{"formula": "Ti6RuTe2", "sg": "P-62m", "xc": "r²SCAN", "elastic stiffness constant C11 [GPa]": 208, "elastic stiffness constant C12 [GPa]": 111, "elastic stiffness constant C13 [GPa]": 87.1, "elastic stiffness constant C33 [GPa]": 187, "elastic stiffness constant C44 [GPa]": 72.7}
{"formula": "Ca2Ru2Ga", "sg": "Immm", "xc": "r²SCAN", "elastic stiffness constant C11 [GPa]": 167, "elastic stiffness constant C12 [GPa]": 99.5, "elastic stiffness constant C13 [GPa]": 33.6, "elastic stiffness constant C22 [GPa]": 200, "elastic stiffness constant C23 [GPa]": 52.3, "elastic stiffness constant C33 [GPa]": 111}
{"formula": "PdAu6", "sg": "R-3m", "xc": "r²SCAN", "remark": "elastically unstable", "elastic stiffness constant C11 [GPa]": 221, "elastic stiffness constant C12 [GPa]": 135, "elastic stiffness constant C13 [GPa]": 110, "elastic stiffness constant C33 [GPa]": 238, "elastic stiffness constant C44 [GPa]": 18.5, "elastic stiffness constant C14 [GPa]": 35.0}
{"formula": "LaAgMgTe3", "sg": "P2_1/m", "xc": "r2SCAN+rVV10", "elastic stiffness constant C11 [GPa]": 54.5, "elastic stiffness constant C12 [GPa]": 26.6, "elastic stiffness constant C13 [GPa]": 34.3, "elastic stiffness constant C22 [GPa]": 94.1, "elastic stiffness constant C23 [GPa]": 37.7, "elastic stiffness constant C33 [GPa]": 78.3}